Q: What does r²SCAN+rVV10 give for bcc Fe?
A: The bulk modulus is 183 GPa.
As measured, it has a bulk modulus of 168.3 GPa (isothermal).